First-principles data

compound  symmetry  functional  result
Hg4SSeTe2  Amm2, no. 38  r2SCAN0  cell volume 493.3 Å³; number of formula units Z 2; volume per atom 30.83 Å³
Ge7Si3  R3m  PBEsol  cell volume (hexagonal axes) 655.8 Å³; number of atoms in the cell 30
K$_{3}$BP$_{2}$  C2/c, #15  r²SCAN  cell volume (24 atoms) 695.3 Å³
VMo$_{3}$Au$_{2}$  P1, #1  PBEsol  cell volume (6 atoms) 92.58 Å³; volume per atom 15.43 Å³
Y$_{2}$RuNiZn  Imm2, #44  PBEsol  cell volume (Z = 2) 185.5 Å³
PdPtGe  P4/nmm, #129  PET-OMAD-S (machine-learned potential)  cell volume 93.14 Å³; number of formula units Z 2
TaNb$_{5}$P$_{6}$  Amm2, #38  LDA  cell volume 368.7 Å³; number of atoms in the cell 24
orthorhombic BaBr2  Pnma  r2SCAN-L  cell volume 410.0 Å³; number of atoms in the cell 12; volume per atom 34.17 Å³
tetragonal BaTiO$_{3}$  P4mm, #99  SevenNet-0 (machine-learned potential)  cell volume 67.90 Å³; number of atoms in the cell 5
MgCdS$_{2}$  Cm, #8  r²SCAN  cell volume (16 atoms) 383.1 Å³
BaPdAgZn  R3m, #160  r2SCAN+D3(BJ)-ATM  cell volume (hexagonal axes, 12 atoms) 293.1 Å³
Pb4Te3S  Pm-3m  PW91  cell volume 266.4 Å³; number of atoms in the cell 8
SnFBr  P4/nmm, #129  r²SCAN  cell volume (6 atoms) 131.8 Å³
NaZrSbO  P4/nmm, #129  r²SCAN  cell volume (Z = 2) 150.7 Å³
HfO$_{2}$  P4$_{2}$/nmc, #137  SevenNet-l3i5 (machine-learned potential)  cell volume (6 atoms) 67.51 Å³; volume per atom 11.25 Å³
Ni2Co3RuSi4  C2/m  SevenNet-0 (machine-learned potential)  cell volume 489.2 Å³; number of atoms in the cell 40